Calculated properties

| compound | space group | method | result |
|---|---|---|---|
| TiCuAu | P6/mmm | EAM (force field) | conventional cell volume (12 atoms) 195.3 Å³ |
| PtZn2Ga | P4/mmm | r²SCAN | unit cell volume 59.38 Å³; number of atoms in the cell 4; volume per atom 14.84 Å³ |
| SnGe4Si | P3m1 | GGA-PBEsol | volume of the unit cell 144.9 Å³; number of atoms in the cell 6 |
| LaCo3NiZn | P-6m2 | GGA-PBEsol | unit cell volume 85.51 Å³; number of atoms in the cell 6 |
| NaBe4P3 | P4/mmm | r²SCAN+rVV10 | unit cell volume (8 atoms) 116.6 Å³ |
| TiCuB | P-3m1 | GAM | cell volume V (6 atoms) 70.61 Å³ |
| Cd3Hg2Se5 | I-4m2 | Stillinger-Weber (force field) | cell volume 557.3 Å³; number of formula units Z 2; volume per atom 27.87 Å³ |
| Nb4Zr2C3 | C2/m | GGA-PBE | unit cell volume (18 atoms) 270.7 Å³ |